Calculations on Na2Li2PaSe4 [C2/m, No. 12] with DFT-r2SCAN yield a CBM effective mass of 5.20 m_e.

With r2SCAN+D4, we obtain for CuAgAl2Br8 [C2] a CBM effective mass of 0.36 m_e.

With AK13, we obtain for CdGa4P4Se [R3m, No. 160] a CBM effective mass of 0.24 m_e.

With DFT-r2SCAN, we obtain for Ca2YAgS4 [P2/m, No. 10] a CBM effective mass of 0.52 m_e.

Calculations on Sr3Ga3Ge2NbO14 [P321] with DFT-r2SCAN yield a CBM effective mass of 0.94 m_e.

Calculations on Mg2SbAsO6 [Cmcm] with DFT (LDA) yield a CBM effective mass of 0.81 m_e.

With DFT-r2SCAN, we obtain for Tl2WO4 [I-42m, No. 121] a CBM effective mass of 0.60 m_e.

Calculations on TiGeSi2O8 [Immm, No. 71] with DFT-PBEsol yield a CBM effective mass of 0.97 m_e.